{"formula": "Bi2In3", "sg": "C2/m, no. 12", "xc": "PBEsol", "unit-cell volume (10 atoms) [Å³]": 314.0, "volume per atom [Å³]": 31.40}
{"formula": "Ga4SSe2Te", "sg": "Cm, no. 8", "xc": "LDA", "unit cell volume [Å³]": 385.0, "number of atoms in the cell": 16, "volume per atom [Å³]": 24.06}